Simulation summary

| formula | functional | remark | result |
|---|---|---|---|
| glassy 85.7HfO₂·11.4Ta₂O₅·2.9La₂O₃ | r2SCAN+rVV10 | a learned potential made the glass | isochoric specific heat capacity from harmonic phonons at 100 K 0.118 J/g·K; isochoric specific heat capacity from harmonic phonons at 150 K 0.174 J/g·K; isochoric specific heat capacity from harmonic phonons at 200 K 0.218 J/g·K; isochoric specific heat capacity from harmonic phonons at 250 K 0.251 J/g·K; isochoric specific heat capacity from harmonic phonons at 300 K 0.276 J/g·K; isochoric specific heat capacity from harmonic phonons at 400 K 0.307 J/g·K |
| glassy 72.4Ta₂O₅·27.6ZrO₂ | r2SCAN+rVV10 | a learned potential made the glass | isochoric specific heat capacity from harmonic phonons at 100 K 0.132 J/g·K; isochoric specific heat capacity from harmonic phonons at 150 K 0.195 J/g·K; isochoric specific heat capacity from harmonic phonons at 200 K 0.243 J/g·K; isochoric specific heat capacity from harmonic phonons at 250 K 0.280 J/g·K; isochoric specific heat capacity from harmonic phonons at 300 K 0.307 J/g·K; isochoric specific heat capacity from harmonic phonons at 400 K 0.344 J/g·K |
| amorphous Hf46Al44La5Si5 oxide | r2SCAN+rVV10 | a learned potential made the glass | isochoric specific heat capacity from harmonic phonons at 500 K 0.456 J/g·K; isochoric specific heat capacity from harmonic phonons at 600 K 0.475 J/g·K |
| glassy Al₀.₅₈Si₀.₃₅Ba₀.₀₇O₀.₈₂N₀.₅₄₇ | r2SCAN+rVV10 | a learned potential made the glass | isochoric specific heat capacity from harmonic phonons at 500 K 0.863 J/g·K; isochoric specific heat capacity from harmonic phonons at 600 K 0.914 J/g·K |
| melt-quenched amorphous Ca₆₀Al₄₀ | r²SCAN | a learned potential made the glass | isochoric specific heat capacity from harmonic phonons at 500 K 0.702 J/g·K; isochoric specific heat capacity from harmonic phonons at 600 K 0.706 J/g·K |
| amorphous Hf60La40 oxynitride with 17% N | r2SCAN+rVV10 | a learned potential made the glass | isochoric specific heat capacity from harmonic phonons at 500 K 0.320 J/g·K; isochoric specific heat capacity from harmonic phonons at 600 K 0.329 J/g·K |
| glassy Ge₂₇S₇₃ | r2SCAN+rVV10 | a learned potential made the glass | isochoric specific heat capacity from harmonic phonons at 500 K 0.551 J/g·K; isochoric specific heat capacity from harmonic phonons at 600 K 0.560 J/g·K |
| glassy 67.9HfO₂·21.2La₂O₃·10.9SiO₂ | r2SCAN+rVV10 | a learned potential made the glass | isochoric specific heat capacity from harmonic phonons at 500 K 0.351 J/g·K; isochoric specific heat capacity from harmonic phonons at 600 K 0.362 J/g·K |
| melt-quenched amorphous W₅₈Co₅B₃₇ | r²SCAN | a learned potential made the glass | isochoric specific heat capacity from harmonic phonons at 100 K 0.100 J/g·K; isochoric specific heat capacity from harmonic phonons at 150 K 0.131 J/g·K; isochoric specific heat capacity from harmonic phonons at 200 K 0.152 J/g·K; isochoric specific heat capacity from harmonic phonons at 250 K 0.168 J/g·K; isochoric specific heat capacity from harmonic phonons at 300 K 0.179 J/g·K; isochoric specific heat capacity from harmonic phonons at 400 K 0.193 J/g·K |
| glassy Si₀.₆₈Y₀.₂B₀.₁₂O₀.₅₆₆N₀.₈₄₉ | r2SCAN+rVV10 | a learned potential made the glass | isochoric specific heat capacity from harmonic phonons at 500 K 0.805 J/g·K; isochoric specific heat capacity from harmonic phonons at 600 K 0.858 J/g·K |
| glassy 41.4ZrO₂·29.9HfO₂·14.9La₂O₃·13.8MgO | r2SCAN+rVV10 | a learned potential made the glass | isochoric specific heat capacity from harmonic phonons at 500 K 0.424 J/g·K; isochoric specific heat capacity from harmonic phonons at 600 K 0.437 J/g·K |
| glassy (SnO₂)₀.₆₅₈(Ga₂O₃)₀.₂₆₈(In₂O₃)₀.₀₇₄ | r2SCAN+rVV10 | a learned potential made the glass | isochoric specific heat capacity from harmonic phonons at 500 K 0.481 J/g·K; isochoric specific heat capacity from harmonic phonons at 600 K 0.497 J/g·K |
| glassy 46Bi₂O₃·35PbO·19ZnO | r2SCAN+rVV10 | a learned potential made the glass; the cells have voids | isochoric specific heat capacity from harmonic phonons at 500 K 0.257 J/g·K; isochoric specific heat capacity from harmonic phonons at 600 K 0.262 J/g·K |
| glassy 86TiO₂·7.5Nb₂O₅·6.5PbO | r2SCAN+rVV10 | a learned potential made the glass | isochoric specific heat capacity from harmonic phonons at 100 K 0.214 J/g·K; isochoric specific heat capacity from harmonic phonons at 150 K 0.341 J/g·K; isochoric specific heat capacity from harmonic phonons at 200 K 0.443 J/g·K; isochoric specific heat capacity from harmonic phonons at 250 K 0.519 J/g·K; isochoric specific heat capacity from harmonic phonons at 300 K 0.575 J/g·K; isochoric specific heat capacity from harmonic phonons at 400 K 0.648 J/g·K |
| glassy Si₂₃Te₇₇ | r2SCAN+rVV10 | a learned potential made the glass | isochoric specific heat capacity from harmonic phonons at 500 K 0.233 J/g·K; isochoric specific heat capacity from harmonic phonons at 600 K 0.234 J/g·K |
| glassy 66.7ZrO₂·26.7Bi₂O₃·6.7Nb₂O₅ | r2SCAN+rVV10 | a learned potential made the glass | isochoric specific heat capacity from harmonic phonons at 100 K 0.152 J/g·K; isochoric specific heat capacity from harmonic phonons at 150 K 0.220 J/g·K; isochoric specific heat capacity from harmonic phonons at 200 K 0.271 J/g·K; isochoric specific heat capacity from harmonic phonons at 250 K 0.308 J/g·K; isochoric specific heat capacity from harmonic phonons at 300 K 0.334 J/g·K; isochoric specific heat capacity from harmonic phonons at 400 K 0.366 J/g·K |
| glassy 65.9ZnO·13.6Ga₂O₃·20.5SiO₂ | r2SCAN+rVV10 | a learned potential made the glass | isochoric specific heat capacity from harmonic phonons at 100 K 0.239 J/g·K; isochoric specific heat capacity from harmonic phonons at 150 K 0.341 J/g·K; isochoric specific heat capacity from harmonic phonons at 200 K 0.420 J/g·K; isochoric specific heat capacity from harmonic phonons at 250 K 0.480 J/g·K; isochoric specific heat capacity from harmonic phonons at 300 K 0.526 J/g·K; isochoric specific heat capacity from harmonic phonons at 400 K 0.588 J/g·K |
| an amorphous solid of 98.0% SnO2, 2.0% Sb2O5 by moles | r2SCAN+rVV10 | a learned potential made the glass | isochoric specific heat capacity from harmonic phonons at 100 K 0.153 J/g·K; isochoric specific heat capacity from harmonic phonons at 150 K 0.231 J/g·K; isochoric specific heat capacity from harmonic phonons at 200 K 0.293 J/g·K; isochoric specific heat capacity from harmonic phonons at 250 K 0.339 J/g·K; isochoric specific heat capacity from harmonic phonons at 300 K 0.373 J/g·K; isochoric specific heat capacity from harmonic phonons at 400 K 0.418 J/g·K |
| glassy 61.9HfO₂·19Al₂O₃·19ZrO₂ | r2SCAN+rVV10 | a learned potential made the glass | isochoric specific heat capacity from harmonic phonons at 500 K 0.427 J/g·K; isochoric specific heat capacity from harmonic phonons at 600 K 0.443 J/g·K |
| glassy Si₀.₆₆B₀.₂₇Ca₀.₀₇O₁.₃₂₈N₀.₃₁₁ | r2SCAN+rVV10 | a learned potential made the glass | isochoric specific heat capacity from harmonic phonons at 100 K 0.252 J/g·K; isochoric specific heat capacity from harmonic phonons at 150 K 0.404 J/g·K; isochoric specific heat capacity from harmonic phonons at 200 K 0.537 J/g·K; isochoric specific heat capacity from harmonic phonons at 250 K 0.652 J/g·K; isochoric specific heat capacity from harmonic phonons at 300 K 0.750 J/g·K; isochoric specific heat capacity from harmonic phonons at 400 K 0.902 J/g·K |
| glassy 47.1TiO₂·32.5HfO₂·15.7WO₃·4.7Ta₂O₅ | r2SCAN+rVV10 | a learned potential made the glass | isochoric specific heat capacity from harmonic phonons at 500 K 0.449 J/g·K; isochoric specific heat capacity from harmonic phonons at 600 K 0.466 J/g·K |
| glassy 37Y₂O₃·63HfO₂ | r2SCAN+rVV10 | a learned potential made the glass | isochoric specific heat capacity from harmonic phonons at 100 K 0.145 J/g·K; isochoric specific heat capacity from harmonic phonons at 150 K 0.217 J/g·K; isochoric specific heat capacity from harmonic phonons at 200 K 0.272 J/g·K; isochoric specific heat capacity from harmonic phonons at 250 K 0.311 J/g·K; isochoric specific heat capacity from harmonic phonons at 300 K 0.339 J/g·K; isochoric specific heat capacity from harmonic phonons at 400 K 0.373 J/g·K |
| glassy Si₅₂B₄₂C₆ (2.485 g/cm3) | r2SCAN+rVV10 | a learned potential made the glass | isochoric specific heat capacity from harmonic phonons at 500 K 1.06 J/g·K; isochoric specific heat capacity from harmonic phonons at 600 K 1.11 J/g·K |
| glassy As₁₅Te₃₃Se₂₆S₂₆ | r2SCAN+rVV10 | a learned potential made the glass | isochoric specific heat capacity from harmonic phonons at 500 K 0.297 J/g·K; isochoric specific heat capacity from harmonic phonons at 600 K 0.299 J/g·K |